Computed values

[r2SCAN] sodium trifluorocuprate perovskite: E_form = -2.3 eV per atom
[r2SCAN+rVV10] trigonal CaZn2As2(0001) with a hexagonal WB2(0001) overlayer (remark: this method failed a lab check: work of separation): work per unit area to separate the interface into two free surfaces = 2.73 J/m^2